DFT results

Task: estimate the r2SCAN+rVV10 result for Eu3As2S8 (R-3c).
Answer: rms displacement of Eu along c at 298 K 0.126 angstrom, rms displacement of Eu perpendicular to c at 298 K 0.139 angstrom, rms displacement of As along c at 298 K 0.118 angstrom, rms displacement of As perpendicular to c at 298 K 0.128 angstrom, rms displacement of S along c at 298 K 0.142 angstrom and rms displacement of S perpendicular to c at 298 K 0.142 angstrom

Q: What does r2SCAN+rVV10 give for the barium zinc manganese telluride BaZnMnTe3 (Cmcm)?
A: The rms vibrational amplitude of Mn in the a direction at 298 K is 0.131 angstrom, the rms vibrational amplitude of Mn in the b direction at 298 K is 0.154 angstrom, the rms displacement of Mn along c at 298 K is 0.135 angstrom, the rms vibrational amplitude of Te in the a direction at 298 K is 0.114 angstrom, the rms vibrational amplitude of Te in the b direction at 298 K is 0.119 angstrom and the rms displacement of Te along c at 298 K is 0.115 angstrom.

Task: estimate the r2SCAN result for Ba4Nb3O10 (I4/mmm).
Answer: rms displacement of Ba along c at 298 K 0.074 angstrom, rms displacement of Ba perpendicular to c at 298 K 0.080 angstrom, rms displacement of Nb along c at 298 K 0.056 angstrom, rms displacement of Nb perpendicular to c at 298 K 0.053 angstrom, rms displacement of O along c at 298 K 0.078 angstrom and rms displacement of O perpendicular to c at 298 K 0.081 angstrom

Task: estimate the r2SCAN result for IrPTe (P21/c).
Answer: rms vibrational amplitude of Te in the a direction at 298 K 0.058 angstrom, rms vibrational amplitude of Te in the b direction at 298 K 0.055 angstrom and rms displacement of Te along c at 298 K 0.057 angstrom

Q: What does r2SCAN give for γ-copper(II) pyrovanadate?
A: The rms vibrational amplitude of Cu in the a direction at 298 K is 0.088 angstrom, the rms vibrational amplitude of Cu in the b direction at 298 K is 0.102 angstrom, the rms displacement of Cu along c at 298 K is 0.097 angstrom, the rms vibrational amplitude of V in the a direction at 298 K is 0.079 angstrom, the rms vibrational amplitude of V in the b direction at 298 K is 0.080 angstrom and the rms displacement of V along c at 298 K is 0.078 angstrom.

Task: estimate the r2SCAN+U result for CaCoGe2O6 (C2/c).
Answer: rms vibrational amplitude of Ca in the a direction at 298 K 0.093 angstrom, rms vibrational amplitude of Ca in the b direction at 298 K 0.081 angstrom, rms displacement of Ca along c at 298 K 0.083 angstrom, rms vibrational amplitude of Co in the a direction at 298 K 0.077 angstrom, rms vibrational amplitude of Co in the b direction at 298 K 0.076 angstrom and rms displacement of Co along c at 298 K 0.070 angstrom

Q: What does r2SCAN+rVV10 give for MgZnTe2 (I-42d)?
A: The rms displacement of Mg along c at 298 K is 0.136 angstrom, the rms displacement of Mg perpendicular to c at 298 K is 0.131 angstrom, the rms displacement of Zn along c at 298 K is 0.129 angstrom, the rms displacement of Zn perpendicular to c at 298 K is 0.133 angstrom, the rms displacement of Te along c at 298 K is 0.117 angstrom and the rms displacement of Te perpendicular to c at 298 K is 0.116 angstrom.

Task: estimate the r2SCAN result for Na3La9O3(BO3)8 (P-62m).
Answer: rms displacement of Na along c at 298 K 0.154 angstrom, rms displacement of Na perpendicular to c at 298 K 0.111 angstrom, rms displacement of La along c at 298 K 0.071 angstrom, rms displacement of La perpendicular to c at 298 K 0.069 angstrom, rms displacement of B along c at 298 K 0.083 angstrom and rms displacement of B perpendicular to c at 298 K 0.073 angstrom

Task: estimate the r2SCAN+U result for Ag4Ni3Sb2O10 (C2/m).
Answer: rms vibrational amplitude of Sb in the a direction at 298 K 0.062 angstrom, rms vibrational amplitude of Sb in the b direction at 298 K 0.061 angstrom, rms displacement of Sb along c at 298 K 0.087 angstrom, rms vibrational amplitude of O in the a direction at 298 K 0.079 angstrom, rms vibrational amplitude of O in the b direction at 298 K 0.080 angstrom and rms displacement of O along c at 298 K 0.094 angstrom

Q: What does r2SCAN give for Tb3CuSiS7 (P63)?
A: The rms displacement of S along c at 298 K is 0.088 angstrom and the rms displacement of S perpendicular to c at 298 K is 0.084 angstrom.

Q: What does r2SCAN give for Ca2Si9B36C (Cm)?
A: The rms vibrational amplitude of B in the a direction at 298 K is 0.062 angstrom, the rms vibrational amplitude of B in the b direction at 298 K is 0.062 angstrom, the rms displacement of B along c at 298 K is 0.061 angstrom, the rms vibrational amplitude of C in the a direction at 298 K is 0.055 angstrom, the rms vibrational amplitude of C in the b direction at 298 K is 0.060 angstrom and the rms displacement of C along c at 298 K is 0.056 angstrom.

Task: estimate the r2SCAN result for CuAuSe2S2 (P21/m).
Answer: rms vibrational amplitude of Se in the a direction at 298 K 0.110 angstrom, rms vibrational amplitude of Se in the b direction at 298 K 0.100 angstrom, rms displacement of Se along c at 298 K 0.099 angstrom, rms vibrational amplitude of S in the a direction at 298 K 0.122 angstrom, rms vibrational amplitude of S in the b direction at 298 K 0.095 angstrom and rms displacement of S along c at 298 K 0.090 angstrom

Q: What does r2SCAN give for barium orthoarsenate (R-3m)?
A: The rms displacement of Ba along c at 298 K is 0.081 angstrom, the rms displacement of Ba perpendicular to c at 298 K is 0.106 angstrom, the rms displacement of As along c at 298 K is 0.074 angstrom, the rms displacement of As perpendicular to c at 298 K is 0.079 angstrom, the rms displacement of O along c at 298 K is 0.103 angstrom and the rms displacement of O perpendicular to c at 298 K is 0.124 angstrom.

Q: What does r2SCAN+rVV10 give for the cesium rubidium gold antimonide CsRbAuSb (P21/m)?
A: The rms vibrational amplitude of Cs in the a direction at 298 K is 0.187 angstrom, the rms vibrational amplitude of Cs in the b direction at 298 K is 0.213 angstrom, the rms displacement of Cs along c at 298 K is 0.180 angstrom, the rms vibrational amplitude of Rb in the a direction at 298 K is 0.180 angstrom, the rms vibrational amplitude of Rb in the b direction at 298 K is 0.175 angstrom and the rms displacement of Rb along c at 298 K is 0.188 angstrom.